Calculated properties

Task: estimate the r2SCAN result for C4H12I4N2 (space group P-1).
Answer: conventional cell volume (Z = 1) 333.2 Å³

Q: What does PBE give for B2 RuTi (space group Pm-3m)?
A: The conventional cell volume is 29.25 Å³ and the number of atoms in the cell is 2.

Q: What does PET-MAD-S 1.6 (machine-learned potential) give for GaSbSeTe2 (space group Imm2)?
A: The conventional cell volume is 544.3 Å³, the number of formula units Z is 4 and the volume per atom is 27.22 Å³.

Q: What does PBEsol give for In2SbSe (space group P4/mmm)?
A: The conventional cell volume (Z = 1) is 103.3 Å³.

Task: estimate the r2SCAN+D4 result for FIO2 (space group Pnma).
Answer: conventional cell volume (Z = 4) 253.9 Å³ and volume per atom 15.87 Å³

Q: What does OFR2 give for Al2Ga4PSb5 (space group P3m1)?
A: The conventional cell volume (Z = 1) is 324.4 Å³.

Q: What does PET-OMat-S (machine-learned potential) give for As3Nb2P3Ta3V (space group C2)?
A: The conventional cell volume is 396.8 Å³ and the number of atoms in the cell is 24.

Q: What does PBEsol give for CsRuHgAs (space group P4/nmm)?
A: The conventional cell volume is 217.8 Å³ and the number of formula units Z is 2.

Q: What does r2SCAN give for brownmillerite Fe2O5Sr2 (space group Ima2)?
A: The conventional cell volume (Z = 4) is 485.3 Å³ and the volume per atom is 13.48 Å³.

Task: estimate the LDA result for PbGeSn2S3Se (space group Pm).
Answer: conventional cell volume 187.1 Å³, number of formula units Z 1 and volume per atom 23.39 Å³

Q: What does r2SCAN give for ZrTiW2N4 (space group I-4m2)?
A: The conventional cell volume (16 atoms) is 166.8 Å³.

Q: What does PET-OMAD-S+D3(BJ) (machine-learned potential) give for CsHfLi2RbSe4 (space group P2)?
A: The conventional cell volume is 247.5 Å³, the number of formula units Z is 1 and the volume per atom is 27.50 Å³.

Q: What does r2SCANh give for chalcopyrite AgAlSe2?
A: The conventional cell volume is 393.1 Å³ and the number of formula units Z is 4.

Q: What does PBEsol give for Ag3InPd3Sb (space group Imm2)?
A: The conventional cell volume is 272.4 Å³ and the number of formula units Z is 2.

Task: estimate the r2SCAN+rVV10 result for I2Mg (space group Fd-3m).
Answer: conventional cell volume 1641 Å³, number of atoms in the cell 48 and volume per atom 34.18 Å³

Task: estimate the r2SCAN result for zinc-blende GaP (space group F-43m).
Answer: conventional cell volume 161.7 Å³ and number of atoms in the cell 8